Computed values

Co5 Ta3 Ti3 W1 (space group Imm2)
functional: TASK
remark: another spin order may be lower
total magnetic moment per formula unit: 5.82 μB

Ag1 Ge1 Sb2 (space group Cc)
functional: r2SCAN+rVV10
total magnetic moment per formula unit: 0.00 μB

Hg$_{2}$Sb$_{2}$O$_{7}$ pyrochlore
functional: SCAN
total magnetic moment per formula unit: 0.00 μB

Co4 Rh1 (space group I4/m)
functional: PBEsol+SOC
total magnetic moment per formula unit: 7.42 μB

BeBr2 (space group P42/nmc)
functional: r2SCAN+rVV10
total magnetic moment per formula unit: 0.00 μB

ferroelectric perovskite CdTiO$_{3}$ (space group Pna2$_{1}$)
functional: r2SCAN
total magnetic moment per formula unit: 0.00 μB

GdMnSb3 (space group Pbcm)
functional: PBE+U
remark: another spin order may be lower
total magnetic moment per formula unit: 4.3 μB

Ni3 Si2 Y1 (space group C2/m)
functional: r2SCAN
remark: the magnetic order is undecided
total magnetic moment per formula unit: 0.31 μB

rock-salt CaO (space group Fm$\bar{3}$m)
functional: r2SCAN
total magnetic moment per formula unit: 0.00 μB

Ni1 Zr3 (space group I$\bar{4}$2m)
functional: r2SCAN
remark: the magnetic order is undecided
total magnetic moment per formula unit: 0.14 μB

Zr2TiCo6Ge3 (space group Immm)
functional: r2SCAN
remark: another spin order may be lower
total magnetic moment per formula unit: 6.0 μB

Bi4 Ca2 Mn1 Sc1 (space group P$\bar{4}$m2)
functional: PBEsol
remark: another spin order may be lower
total magnetic moment per formula unit: 3.80 μB

S4 Sc3 Sr1 (space group R$\bar{3}$m)
functional: r2SCAN
total magnetic moment per formula unit: 0.00 μB

BaSbO3 (space group Fm-3m)
functional: r2SCANh
total magnetic moment per formula unit: 0.00 μB

Ca2 Ge1 La1 N1 (space group P4/mmm)
functional: r2SCAN
total magnetic moment per formula unit: 0.00 μB

Ir1 Ni1 O6 Sr2 (space group I4/m)
functional: r2SCAN
total magnetic moment per formula unit: 0.00 μB

Cu1 F6 Fe1 Pd1 (space group P4$_{2}$nm)
functional: PBE+U
remark: another spin order may be lower
total magnetic moment per formula unit: 3.00 μB

CoCu (space group P3m1)
functional: PBEsol
total magnetic moment per formula unit: 1.55 μB

Cl3 Cs1 Ni1 (space group P6$_{3}$/mmc)
functional: PBE
remark: other calculations of this phase find no net moment
total magnetic moment per formula unit: 2.0 μB

B4 Fe1 (space group Immm)
functional: r2SCAN
total magnetic moment per formula unit: 0.00 μB

Co2 Nb1 Ti1 (space group Fm$\bar{3}$m)
functional: LAK
total magnetic moment per formula unit: 3.04 μB

Pt5 Si2 (space group I4/mcm)
functional: r2SCAN
total magnetic moment per formula unit: 0.00 μB

MnFeSi4 (space group I422)
functional: PBEsol
remark: another spin order may be lower
total magnetic moment per formula unit: 1.82 μB

Co25 Ni4 (space group I$\bar{4}$3m)
functional: r2SCAN
total magnetic moment per formula unit: 48.05 μB

Cr5Si3 (space group I4/mcm)
functional: PBE0
remark: in its own antiferromagnetic order
total magnetic moment per formula unit: 0.00 μB

GdCdGa (space group P-62m)
functional: r2SCAN
total magnetic moment per formula unit: 0.00 μB

Ir1 Sb1 Th1 (space group Pnma)
functional: r2SCAN
total magnetic moment per formula unit: 0.00 μB

Nb3 O16 Ti3 W2 (space group C2)
functional: optB86b-vdW
total magnetic moment per formula unit: 0.00 μB

Ba2 Cu1 Ir1 O6 (space group I4/m)
functional: r2SCAN
total magnetic moment per formula unit: 0.00 μB

Ga1 Mn1 Ni2 (space group Fm$\bar{3}$m)
functional: WC
total magnetic moment per formula unit: 3.96 μB

As4 K3 Pd2 (space group Amm2)
functional: r2SCAN+rVV10
total magnetic moment per formula unit: 0.00 μB

GdV2Ge2 (space group I4/mmm)
functional: LDA (VWN)
remark: another spin order may be lower
total magnetic moment per formula unit: 7.04 μB